Q: What does DFT-HSE06 give for Te on As's site next to interstitial H in zinc-blende AlAs (F-43m) (remark: shallow levels aren't counted)?
A: The lowest stable charge is 0 e.

Task: estimate the DFT-HSE06 result for Lu on Hf's site in HfO2 (Pca21) (remark: shallow levels aren't counted).
Answer: lowest stable charge -1 e